Computed values

| Crystal | Theory | Remark | Computed band gap (tail states included) [eV] |
|---|---|---|---|
| amorphous Si$_{0.94}$Sc$_{0.06}$O$_{1.267}$N$_{0.469}$ | r²SCAN | a learned potential made the glass | 2.977 |
| amorphous (SiO$_{2}$)$_{0.642}$(Al$_{2}$O$_{3}$)$_{0.258}$(TiO$_{2}$)$_{0.101}$ | HSE | a learned potential made the glass | 4.560 |
| amorphous Mg42Al33Si25 oxide | HSE | a learned potential made the glass | 5.028 |